Calculations on SrAlTcO$_{6}$ (space group F$\bar{4}$3m) with PBEsol (remark: without LO-TO splitting) yield a highest phonon wavenumber at q = 0 (without LO–TO splitting) of 875 cm-1.
Calculations on Rb$_{2}$SeI$_{2}$Br$_{4}$ (space group I4/m) with r2SCAN+rVV10 (remark: without LO-TO splitting) yield a highest phonon wavenumber at q = 0 (without LO–TO splitting) of 208 cm-1.
Calculations on HfTa$_{2}$C$_{3}$ (space group P$\bar{3}$m1) with r2SCAN (remark: without LO-TO splitting) yield a highest phonon wavenumber at q = 0 (without LO–TO splitting) of 656 cm-1.
With PBEsol, we obtain for GaAl$_{2}$As$_{2}$Sb (space group I$\bar{4}$m2) (remark: without LO-TO splitting) a highest phonon wavenumber at q = 0 (without LO–TO splitting) of 365 cm-1.